According to r2SCAN+U, Mg3VO4 in P2/c has a net magnetic moment of 0.00 μB/atom.
According to r2SCAN, Zr2VFe3 in P63/mmc has a net magnetic moment of 0.63 μB/atom.
At the LDA level, monoclinic NbHf15Ge16 in Cm shows a net magnetic moment of 0.00 μB/atom.
According to r2SCAN, cubic Cr4MoNb in F-43m has a net magnetic moment of 0.19 μB/atom.
According to HSE06+D3, trigonal Bi4Sb2Se3 in P-3m1 has a net magnetic moment of 0.00 μB/atom.
According to r2SCAN+U, Ba3CeV2O9 in C2 has a net magnetic moment of 0.00 μB/atom.
According to HSEsol, a (100)-oriented triclinic Ta2CuO6 surface in P-1 (3.6 Å film) (remark: not the ground state) has a net magnetic moment of 0.11 μB/atom.
At the r2SCAN+rVV10 level, triclinic MoIrSb4C6O6F26 in P1 (remark: the magnetic order is undecided) shows a net magnetic moment of 0.02 μB/atom.
At the PBEsol level, cubic GaMnMo4Se8 in F-43m (-3% biaxial strain in the (111) plane) shows a net magnetic moment of 0.29 μB/atom.
According to r2SCAN, hexagonal Ru2Ba5O10 in P6_3/mmc has a net magnetic moment of 0.00 μB/atom.
According to r2SCAN, tetragonal SnMnO4 in I4_1md has a net magnetic moment of 0.00 μB/atom.
At the r2SCANh level, 15R-ZnS in R3m shows a net magnetic moment of 0.00 μB/atom.
At the v2-sregTM level, rhombohedral Ga3AlCu2O8 in R-3m shows a net magnetic moment of 0.14 μB/atom.
According to r2SCAN, NbCoZn in P-62m has a net magnetic moment of 0.03 μB/atom.
According to r2SCAN+rVV10, ZnTiSb2O6 in R-3m has a net magnetic moment of 0.00 μB/atom.
At the r2SCAN level, monoclinic Cd2MgSe2S in Cc shows a net magnetic moment of 0.00 μB/atom.